DFT results

Task: estimate the r2SCAN-L result for NaCrF6 (Fm-3m) (remark: another spin order may be lower).
Answer: net moment 1.00 μB per formula unit

Q: What does PBE give for CoCu (P-6m2)?
A: The net moment is 1.58 μB per formula unit.

Task: estimate the r2SCAN+rVV10 result for La3SbO4(OH) (R3m).
Answer: net moment 0.00 μB per formula unit

Q: What does PBEsol give for Fe3PdNi12 (P4/mmm)?
A: The net moment is 16.11 μB per formula unit.

Task: estimate the r2SCAN+rVV10 result for RaAc7Sb5Te2Se (P4/mmm).
Answer: net moment 0.00 μB per formula unit

Task: estimate the r2SCAN result for RbPdF4 (C2/c).
Answer: net moment 0.00 μB per formula unit

Q: What does PBE give for vacancy-ordered double perovskite Rb2PtI6?
A: The net moment is 0.00 μB per formula unit.

Task: estimate the PBEsol result for Ti2NbVS8 (Pmmm).
Answer: net moment 0.40 μB per formula unit

Q: What does HSE06 give for MnFeHfSi2 (I-4m2) (remark: another spin order may be lower)?
A: The net moment is 5.16 μB per formula unit.

Task: estimate the r2SCAN+D3(BJ) result for Y4VP2Se (P2/m) (remark: another spin order may be lower).
Answer: net moment 4.13 μB per formula unit

Task: estimate the r2SCAN+U+rVV10 result for KFeSiO4 (P21).
Answer: net moment 0.00 μB per formula unit

Q: What does r2SCANh give for Mg4Ga8Sn4AsN15 (Cm)?
A: The net moment is 0.00 μB per formula unit.

Task: estimate the r2SCAN result for LaPd2Sn (P2/m).
Answer: net moment 0.00 μB per formula unit

Q: What does r2SCAN+rVV10 give for B2SeS2 (I-42d)?
A: The net moment is 0.00 μB per formula unit.

Q: What does r2SCAN give for TcBe3 (P63/mmc)?
A: The net moment is 0.38 μB per formula unit.

Task: estimate the r2SCAN+rVV10 result for Pu8P4HCl8 (R3m) (remark: the magnetic order is undecided).
Answer: net moment 0.00 μB per formula unit